DFT (r2SCAN) gives CaSc2O4 [No. 63] a magnetic moment of 0.00 μB/atom.
DFT (r2SCAN) gives La5AgTe4 [No. 12] a magnetic moment of 0.00 μB/atom.